DFT results

r2SCAN+rVV10 predicts that barium scandium aluminum selenide (Ba2ScAlSe5) (space group Cmc21) (T/K = 600) has a cubic forces at classical thermal displacements percent of harmonic of 27, a four phonon percent of heat carrying phonons scattering of 13 and a tunnelling percent of conductivity of 17. r2SCAN+rVV10 gives BaAgAuGeS4 (space group C2) (at 300 K) a cubic forces at classical thermal displacements percent of harmonic of 21, a four phonon percent of heat carrying phonons scattering of 23 and a tunnelling percent of conductivity of 11. r2SCAN meta-GGA gives magnesium carbodiimide (space group #194) (temp. 300 K) a cubic forces at classical thermal displacements percent of harmonic of 15. r2SCAN meta-GGA gives BaTe2O6 (space group Cmcm) (at 600 K) a cubic forces at classical thermal displacements percent of harmonic of 21, a four phonon percent of heat carrying phonons scattering of 24 and a tunnelling percent of conductivity of 42. r2SCAN meta-GGA gives SnGe<sub>2</sub>O<sub>4</sub> (space group #135) (temp. 300 K) a cubic forces at classical thermal displacements percent of harmonic of 16, a four phonon percent of heat carrying phonons scattering of 5 and a tunnelling percent of conductivity of 4. r2SCAN meta-GGA predicts that Sr<sub>2</sub>AgF<sub>8</sub> (space group #71) (temp. 300 K) has a cubic forces at classical thermal displacements percent of harmonic of 24, a four phonon percent of heat carrying phonons scattering of 13 and a tunnelling percent of conductivity of 22. r2SCAN+U predicts that ilmenite-type cobalt titanium trioxide (temp. 600 K) has a cubic forces at classical thermal displacements percent of harmonic of 21, a four phonon percent of heat carrying phonons scattering of 11 and a tunnelling percent of conductivity of 16. r2SCAN+rVV10 gives SrCaMgSbP (space group Cmc21) (at 600 K) a cubic forces at classical thermal displacements percent of harmonic of 26, a four phonon percent of heat carrying phonons scattering of 8 and a tunnelling percent of conductivity of 9. r2SCAN+U gives Ba<sub>2</sub>CaFeO<sub>6</sub> (space group #225) (temp. 300 K) a cubic forces at classical thermal displacements percent of harmonic of 19, a four phonon percent of heat carrying phonons scattering of 10 and a tunnelling percent of conductivity of 5. r2SCAN+rVV10 predicts that scandium(III) iodide (space group #148) (temp. 600 K) has a cubic forces at classical thermal displacements percent of harmonic of 28, a four phonon percent of heat carrying phonons scattering of 21 and a tunnelling percent of conductivity of 18. r2SCAN meta-GGA gives PtScTaO6 (space group P42nm) (at 600 K) a cubic forces at classical thermal displacements percent of harmonic of 20, a four phonon percent of heat carrying phonons scattering of 8 and a tunnelling percent of conductivity of 8. r2SCAN+rVV10 gives BaCa<sub>2</sub>Se<sub>3</sub> (space group #164) (temp. 600 K) a cubic forces at classical thermal displacements percent of harmonic of 27, a four phonon percent of heat carrying phonons scattering of 17 and a tunnelling percent of conductivity of 6. r2SCAN+rVV10 gives vacancy-ordered double perovskite cesium hexachloroplatinate(IV) (temp. 300 K) a cubic forces at classical thermal displacements percent of harmonic of 20, a four phonon percent of heat carrying phonons scattering of 16 and a tunnelling percent of conductivity of 8. r2SCAN meta-GGA gives defect chalcopyrite zinc gallium sulfide (space group #82) (temp. 600 K) a cubic forces at classical thermal displacements percent of harmonic of 24, a four phonon percent of heat carrying phonons scattering of 14 and a tunnelling percent of conductivity of 2. r2SCAN meta-GGA gives CuGaGeS<sub>4</sub> (space group #82) (temp. 300 K) a cubic forces at classical thermal displacements percent of harmonic of 18, a four phonon percent of heat carrying phonons scattering of 12 and a tunnelling percent of conductivity of 1. r2SCAN meta-GGA gives SrCaF2 (space group R-3m) (at 300 K) a cubic forces at classical thermal displacements percent of harmonic of 28, a four phonon percent of heat carrying phonons scattering of 8 and a tunnelling percent of conductivity of 2.